Simulation summary

Within r²SCAN, Sc2PdAl [P4/mmm] is found to have a volume of the conventional unit cell (Z = 1) of 74.36 Å³.
Within r²SCAN, Ra2AgScO4 [P4/mmm] is found to have a volume of the conventional unit cell (8 atoms) of 147.9 Å³ and a volume per atom of 18.49 Å³.
Within r²SCAN, Hf₄Ta₂TlB₈Bi [C2/c, No. 15] is found to have a volume of the conventional unit cell (Z = 4) of 927.4 Å³.
TiRh4Zn2Ga [P4/mmm] was studied in PET-OMat-S (machine-learned potential), where its volume of the conventional unit cell (Z = 1) equals 112.0 Å³.
Within GGA-PBEsol, HfTiSi4 [F222] is found to have a volume of the conventional unit cell (24 atoms) of 355.9 Å³ and a volume per atom of 14.83 Å³.
Within r²SCAN, intermetallic Tm₅Pd₂Pb [I4/mcm, No. 140] is found to have a volume of the conventional unit cell (Z = 4) of 790.4 Å³.
Within GGA-PBEsol, the calcium copper phosphide CaCu₂P₂ [I4/mmm, No. 139] is found to have a volume of the conventional unit cell of 152.0 Å³ and a number of formula units Z of 2.
intermetallic YNi₄Al [Cmmm, No. 65] was studied in HSE, where its volume of the conventional unit cell (Z = 2) equals 166.2 Å³.
Within GGA-PBE, intermetallic Sc₂Fe₃Ga [P6₃/mmc, No. 194] is found to have a volume of the conventional unit cell of 176.7 Å³ and a number of formula units Z of 2.
Within r²SCAN, Ba6CdSn3Nb2O18 [P-3m1] is found to have a volume of the conventional unit cell (30 atoms) of 429.9 Å³.
Within HSEsol, chalcopyrite zinc silicon diphosphide [I-42d, No. 122] is found to have a volume of the conventional unit cell of 298.7 Å³ and a number of atoms in the cell of 16.
Within r²SCAN, the sodium bismuth actinium fluoride Na₂BiAcF₈ [Pmmm, No. 47] is found to have a volume of the conventional unit cell (Z = 1) of 182.3 Å³.
Within PET-OMat-S (machine-learned potential), tetragonal dicopper sulfide is found to have a volume of the conventional unit cell (12 atoms) of 177.2 Å³.
Within mBEEF, zinc tin nitride [R-3m, No. 166] is found to have a volume of the conventional unit cell (hexagonal axes) of 134.5 Å³ and a number of formula units Z of 3.
intermetallic Ba₂Sn [P6₃/mmc, No. 194] was studied in HSE, where its volume of the conventional unit cell equals 253.0 Å³ and its number of formula units Z equals 2.
the cobalt manganese selenide CoMnSe₃ [C2/m, No. 12] was studied in r2SCAN+rVV10, where its volume of the conventional unit cell (Z = 4) equals 368.2 Å³.
the manganese nitride Mn₄N₃ [P4/mmm, No. 123] was studied in r²SCAN, where its volume of the conventional unit cell equals 70.91 Å³, its number of formula units Z equals 1 and its volume per atom equals 10.13 Å³.
Ba₂MnTeO₆ [Fm-3m, No. 225] was studied in r²SCAN (remark: not the ground state), where its volume of the conventional unit cell equals 556.1 Å³ and its number of atoms in the cell equals 40.
Within PET-OMat-S (machine-learned potential), molybdenum diphosphide [Cmc2₁, No. 36] is found to have a volume of the conventional unit cell of 177.3 Å³, a number of atoms in the cell of 12 and a volume per atom of 14.78 Å³.
RbF2 [I4/mmm] was studied in GGA-PBEsol, where its volume of the conventional unit cell equals 111.0 Å³, its number of formula units Z equals 2 and its volume per atom equals 18.50 Å³.
Within MS-B86bl, Ru₄Pd₄SbAs₃ [P-43m, No. 215] is found to have a volume of the conventional unit cell of 196.3 Å³ and a number of formula units Z of 1.
intermetallic Nb₂MoZn₆ [P3m1, No. 156] was studied in r²SCAN, where its volume of the conventional unit cell (72 atoms) equals 1033 Å³ and its volume per atom equals 14.35 Å³.
the scandium gold selenide ScAuSe₂ [R-3m, No. 166] was studied in SCAN, where its volume of the conventional unit cell (hexagonal axes, 12 atoms) equals 311.8 Å³.
NaMnInS3 [P21] was studied in r²SCAN, where its volume of the conventional unit cell (Z = 2) equals 300.8 Å³.
Sn₂Ge₃S₂Se₃ [R3m, No. 160] was studied in GGA-PBEsol (remark: doubtful: it relaxed to a cell whose proportions differ from the given one's by over 8%), where its volume of the conventional unit cell (hexagonal axes) equals 675.9 Å³ and its number of formula units Z equals 3.
the copper germanide Cu₅Ge [R32, No. 155] was studied in optB86b-vdW, where its volume of the conventional unit cell (hexagonal axes, Z = 3) equals 220.5 Å³ and its volume per atom equals 12.25 Å³.
CsV₂HS₂ [P4/mmm, No. 123] was studied in r2SCAN+rVV10, where its volume of the conventional unit cell equals 113.3 Å³ and its number of formula units Z equals 1.
Within r²SCAN, CsCl-type LaAg [Pm-3m, No. 221] is found to have a volume of the conventional unit cell (2 atoms) of 55.58 Å³.
intermetallic TiTc₂Ga [Fm-3m, No. 225] was studied in r²SCAN, where its volume of the conventional unit cell equals 229.9 Å³ and its number of formula units Z equals 4.
Within HSE, intermetallic NbTiAl₁₀ [P312, No. 149] is found to have a volume of the conventional unit cell of 193.2 Å³ and a number of formula units Z of 1.
the indium lithium oxide InLiO [P4/mmm, No. 123] was studied in SevenNet-l3i5 (machine-learned potential), where its volume of the conventional unit cell equals 40.37 Å³ and its number of formula units Z equals 1.
Within r²SCAN, intermetallic Mg₃Pd₂Pt [P-3m1, No. 164] is found to have a volume of the conventional unit cell (12 atoms) of 187.0 Å³.